CsNa2BiBr6 [R3] by PBEsol => unit-cell volume (hexagonal axes, 30 atoms) 1043 Å³, volume per atom 34.76 Å³
SrHgIn3 [I4mm] by r2SCAN => volume of the conventional unit cell (Z = 2) 279.0 Å³, volume per atom 27.90 Å³
MgAs2O6 [P-31m] by HSE06 => volume of the unit cell 89.37 Å³, number of atoms in the cell 9
SrCm2F8 [C2/m] by r2SCAN => conventional cell volume 315.9 Å³, number of atoms in the cell 22
CdHg2ZnSTe3 [Amm2] by HISS => unit cell volume 490.0 Å³, number of atoms in the cell 16
RbCrSe2 [C2/c] by PBEsol => cell volume 455.4 Å³, number of formula units Z 4
ZrTa6W [Pm-3] by SCAN+rVV10 => volume of the conventional unit cell 144.4 Å³, number of atoms in the cell 8
K2MnBr6 [Fm-3m] by r2SCAN+rVV10 => volume of the conventional unit cell (Z = 4) 1045 Å³
RuIrCuAl [P4mm] by r2SCAN+D3(BJ) => unit-cell volume (Z = 1) 51.60 Å³
HfGeO4 [P-4m2] by r2SCAN => conventional cell volume 62.83 Å³, number of atoms in the cell 6
Ba2SrMoO6 [Fm-3m] by PBE => volume of the conventional unit cell (40 atoms) 648.8 Å³
open-framework Si (Si24) by spline MEAM (force field) => unit cell volume 504.4 Å³, number of atoms in the cell 24
NaSc2NbO6 [R3] by r2SCAN => cell volume V (hexagonal axes) 362.3 Å³, number of atoms in the cell 30, volume per atom 12.08 Å³
B2NAs [R3m] by PBE => conventional cell volume (hexagonal axes, 12 atoms) 119.0 Å³
SrLaTe2 [Pnma] by PBE => conventional cell volume 575.8 Å³, number of formula units Z 4
Ti2CoAu [P4/mmm] by optB88-vdW => volume of the conventional unit cell (4 atoms) 60.02 Å³, volume per atom 15.01 Å³
hcp Dy by PBE => unit cell volume 63.88 Å³, number of atoms in the cell 2
HfSiTe [P4/nmm] by r2SCAN => volume of the conventional unit cell (Z = 2) 138.0 Å³
Ti3Ge [Cmcm] by PBEsol => unit cell volume 248.6 Å³, number of formula units Z 4, volume per atom 15.54 Å³
Hf2Se4Br3Cl [P1] by r2SCAN+D3(BJ) => cell volume V 270.8 Å³, number of formula units Z 1, volume per atom 27.08 Å³
NaAu2AlF6 [R-3] by r2SCAN+rVV10 => volume of the unit cell (hexagonal axes) 374.3 Å³, number of atoms in the cell 30
Zr4AuP [P4/mcc] by PET-OMAD-S (machine-learned potential) => unit cell volume (Z = 2) 231.6 Å³, volume per atom 19.30 Å³
KLaSn2O6 [P4/mmm] by LDA => volume of the unit cell 130.5 Å³, number of atoms in the cell 10
α-Ti [P63/mmc] by MS1 => unit cell volume (2 atoms) 34.74 Å³, volume per atom 17.37 Å³